First-principles data

Formula, Space group, Functional, Result
Ga2BaO4, Cm, HSE06, unit cell volume (Z = 2) 236.7 Å³; volume per atom 16.91 Å³
BaCa2Zn2Cd2, R-3m, r²SCAN, "unit cell volume (hexagonal axes, 21 atoms) 631.5 Å³"
CdMgS2O8, Amm2, MACE-MPA-0 (machine-learned potential), unit cell volume 299.5 Å³; number of formula units Z 2; volume per atom 12.48 Å³
Ni2Fe3WP6O24, R3, r²SCAN+U, unit cell volume (hexagonal axes) 1305 Å³; number of atoms in the cell 108; volume per atom 12.08 Å³
Ni5Pt2Fe, P4/mmm, PET-OMat-S (machine-learned potential), unit cell volume (8 atoms) 97.49 Å³
NiCo6Ti, Fm-3m, r²SCAN, conventional cell volume (32 atoms) 360.0 Å³; volume per atom 11.25 Å³
Sr2SbSnBi, P21/m, r²SCAN, unit cell volume 376.1 Å³; number of atoms in the cell 10
Ag5Al2F12, C2/m, r²SCAN, unit cell volume 526.7 Å³; number of formula units Z 2; volume per atom 13.86 Å³
WZnCaSrO6, Pc, PET-OMAD-S (machine-learned potential), unit cell volume 240.1 Å³; number of formula units Z 2; volume per atom 12.01 Å³
ZnHgSe2, I-42d, HSE12s, cell volume 415.0 Å³; number of atoms in the cell 16; volume per atom 25.94 Å³
Re3TlSe4Cl2, P-1, r²SCAN+rVV10, unit cell volume (20 atoms) 472.0 Å³
Co4La2Sr2Ba4O15, Cc, r²SCAN+U, unit cell volume 1656 Å³; number of formula units Z 4